r2SCAN meta-GGA gives monoclinic RbAu(IO3)4 [#5] (remark: signs depend on the cell's orientation) an ionic contribution to the electro-optic coefficient r43 of -5.37 pm/V, an ionic contribution to the electro-optic coefficient r61 of -4.16 pm/V, an ionic contribution to the electro-optic coefficient r22 of -3.36 pm/V, an ionic contribution to the electro-optic coefficient r32 of -2.93 pm/V, an ionic contribution to the electro-optic coefficient r12 of -1.15 pm/V and an ionic contribution to the electro-optic coefficient r41 of -2.16 pm/V.
BEEF-vdW gives tetragonal Sc5AgSe8 [#82] a calculated bandgap energy of 0.77 eV.
r2SCAN meta-GGA gives hexagonal Ca2La3Si3O13 [#176] a size of the La NMR quadrupolar coupling C_Q of 72.3 MHz, a position of the highest-frequency peak in the lanthanum NQR spectrum of 15.5 MHz, an electric field gradient (EFG) V_zz at silicon nuclei of 1.41 ×10²¹ V/m² and an EFG asymmetry (Si) of 0.86.
r2SCAN meta-GGA gives cubic CaLaAuSn [#216] a σ_abs/V for a small spherical nanoparticle in water at λ = 400–700 nm of 19 μm²/μm³ and a σ_abs/V for a small spherical nanoparticle in water at λ = 700–1350 nm of 6.4 μm²/μm³.
r2SCAN meta-GGA gives the ScSn2/3C-SiC (110) interface an interface energy of 1.95 J/m^2.
r2SCAN+rVV10 predicts that MoO2F2 [Pmc21] (remark: The exfoliation energy lies outside the usual range, so it may be wrong) has a monolayer thickness t (top to bottom atomic plane) of 3.55 Å, a relaxation strain of the exfoliated layer of 0.0 %, a bulk interlayer spacing of 6.38 Å and a d_min (interlayer, atom to atom) of 2.83 Å.
rev-vdW-DF2 gives monoclinic RuPSe [#14] a lowest q = 0 optical phonon frequency ν_opt (minus sign if imaginary) of 131.8 cm-1.
MACE-MPA-0 (machine-learned potential) gives cubic Fe3PdC [#221] a volume of 11.3 Å3/atom.
r2SCAN+rVV10 gives I41/amd Mo2N(101) on P63mc GaN(11-20) (remark: this method failed a lab check: work of separation) a work of interfacial separation of 3.40 J/m^2.
r2SCAN meta-GGA predicts that tetragonal Sc5MgZr4 [#123] has a first-neighbor distance r(Sc–Zr) of 3.15 Å, a closest Mg–Mg contact distance of 3.23 Å and a closest Sc–Sc contact distance of 3.23 Å.
PBEsol+D3(BJ) predicts that cubic Be4Te3O [#215] has a calculated bandgap energy of 0.00 eV.
PBEsol+U predicts that CrHfF6 [I4/mmm] (spins alternating (101) planes) (remark: doubtful: it includes the strain energy of another functional's geometry) has an energy referenced to the state obtained from a ferromagnetic (FM) initial guess of 0.04 meV per Cr atom.
r2SCAN meta-GGA gives orthorhombic Er2Ni2Al [#71] a closest Ni–Ni contact distance of 2.48 Å, a first-neighbor distance r(Ni–Al) of 2.51 Å and a first-neighbor distance r(Er–Ni) of 2.82 Å.
r2SCAN meta-GGA gives orthorhombic La2Zn2O5 [#62] an electronic dielectric constant of 4.43, a phonon contribution to the static permittivity of 20.0, a real part of the refractive index of 2.11, a birefringence Δn of 0.030, a reflectance R (hν < E_g) of 0.127 and an electronic polarizability α_e of 15.9 Å³ per formula unit.
r2SCAN+rVV10 gives rhombohedral In3P2 [#166] a calculated bandgap energy of 0.00 eV.
mTASK gives rhombohedral GdOH [#166] ((0001) biaxial strain, ε = +3%) a net magnetic moment μ of 2.33 Bohr magnetons per atom.